Simulation summary

hybrid DFT (HSE06) run on monoclinic MnScCl5 (space group C2/c) finished: calculated band gap = 4.6 eV